HSE06 predicts that Al on Si's site next to P on Si's site in ZrSiO4 [I41/amd] (remark: shallow levels aren't counted) has a maximum stable defect charge q of 1 e and a minimum stable defect charge q of -2 e.